TlZnScSe$_3$ (#63) / HSE06 hybrid DFT / magnetic moment per formula unit: 0.00 μB
V$_8$O (#12) / r2SCAN+rVV10 / magnetic moment per formula unit: 0.00 μB
Na$_4$NiO$_3$ (#14) / r2SCAN+U / magnetic moment per formula unit: 0.00 μB
CdI2-type PtO$_2$ / r2SCAN+rVV10 / magnetic moment per formula unit: 0.00 μB
MoVP$_2$I$_2$ (#187) / r2SCAN+rVV10 (remark: another spin order may be lower) / magnetic moment per formula unit: 3.00 μB
TlSe-type TlInSe$_2$ / DFT (PBE) / magnetic moment per formula unit: 0.00 μB
Gd$_2$MgHfO$_6$ (#73) / r2SCAN meta-GGA / magnetic moment per formula unit: 0.00 μB
Ac2Cu2O5 (P42/mmc) / r2SCAN meta-GGA / magnetic moment per formula unit: 0.00 μB
YScMnNiIr (#57) / r2SCAN meta-GGA / magnetic moment per formula unit: 0.00 μB
Cu$_5$GaO$_4$ (#5) / r2SCAN meta-GGA / magnetic moment per formula unit: 0.00 μB
RaAl2Se4 (C222) / HSEsol / magnetic moment per formula unit: 0.00 μB
Hf$_3$Ta$_2$Ge$_3$ (#193) / r2SCAN+rVV10 / magnetic moment per formula unit: 0.00 μB